Simulation summary

When Ti2(CN2)N2 (I4/mmm) is calculated with DFT (r2SCAN), the total magnetic moment per formula unit is 0.00 μB. When CrAsO4 (I41md) is calculated with r2SCAN+U, the magnetic moment is 0.00 μB/formula unit. When thallium nickelate (TlNiO3) (R3) is calculated with DFT (r2SCAN), the total spin moment per formula unit is 0.00 μB. When Fe3WB4 (Pc) is calculated with DFT (r2SCAN) (remark: another spin order may be lower), the net moment is 6.30 μB per formula unit.